Computed values

Sc₃Sb₂S (#164)
functional: SevenNet-l3i5 (machine-learned potential)
conventional cell volume: 137.1 Å³
number of atoms in the cell: 6

TiV₂O₆ (#8)
functional: r²SCAN+U
conventional cell volume: 196.7 Å³
number of atoms in the cell: 18

BaCoN (#123)
functional: r2SCAN
conventional cell volume: 59.49 Å³
number of atoms in the cell: 3

Cs2PtCl2Br2 (Pmm2)
functional: TM
conventional cell volume: 265.6 Å³
number of formula units Z: 1
volume per atom: 37.94 Å³

Al₂TeSe (#160)
functional: PBE+D3
conventional cell volume (hexagonal axes, 12 atoms): 343.7 Å³

PdGeAs (F-43m)
functional: LDA
conventional cell volume (Z = 4): 213.7 Å³

monoclinic calcium acetylide-II
functional: PBEsol
conventional cell volume (12 atoms): 186.2 Å³

Ni₃GeO₅ (#162)
functional: r²SCAN+U
conventional cell volume: 227.0 Å³
number of atoms in the cell: 18

HfZr₂O (#15)
functional: PBEsol
conventional cell volume: 274.9 Å³
number of atoms in the cell: 16

orthorhombic SBT (#36)
functional: HSE06
conventional cell volume: 781.8 Å³
number of formula units Z: 4

BAsH5Br (Cmc21)
functional: PET-OMAD-S+D3(BJ) (machine-learned potential)
conventional cell volume: 428.2 Å³
number of formula units Z: 4

PaOI₃ (#12)
functional: r²SCAN+rVV10
conventional cell volume: 685.8 Å³
number of formula units Z: 4

K₂SeSO₈ (#1)
functional: r2SCAN
conventional cell volume: 193.9 Å³
number of atoms in the cell: 12

NaBaScP2 (I-4m2)
functional: HSEsol
conventional cell volume (Z = 2): 248.5 Å³

Sr₂Cu₂GeSi (#99)
functional: r2SCAN
conventional cell volume: 132.4 Å³
number of atoms in the cell: 6

WMoSi₄ (#12)
functional: MACE-MPA-0 (machine-learned potential)
conventional cell volume: 324.8 Å³
number of atoms in the cell: 24